Simulation summary

| crystal | symmetry | functional | result |
|---|---|---|---|
| zirconium titanium carbide Zr2TiC3 | #164 | r2SCAN | elastic constant (C11) 464 GPa; elastic constant (C12) 121 GPa; elastic constant (C13) 126 GPa; elastic constant (C33) 460 GPa; elastic constant (C44) 176 GPa; elastic constant (C14) 3.8 GPa |
| calcium aluminum sulfide CaAl2S4 | #66 | r2SCAN | elastic constant (C44) 13.0 GPa; elastic constant (C55) 26.8 GPa; elastic constant (C66) 29.4 GPa |
| Ba2NbO9P2F | #4 | r2SCAN | elastic constant (C11) 99.7 GPa; elastic constant (C12) 23.3 GPa; elastic constant (C13) 31.2 GPa; elastic constant (C22) 71.3 GPa; elastic constant (C23) 26.5 GPa; elastic constant (C33) 100 GPa |
| C10H11CdNO8 | #2 | r2SCAN+rVV10 | elastic constant (C44) 20.7 GPa; elastic constant (C55) 11.0 GPa; elastic constant (C66) 15.4 GPa; elastic constant (C14) 2.8 GPa; elastic constant (C15) 0.0 GPa; elastic constant (C16) -0.5 GPa |